Formula	Space group	Theory	Cell volume [Å³]	Number of atoms in the cell	Volume per atom [Å³]
Ir1 Nb3	Pm-3n	LDA	131.4	8	16.42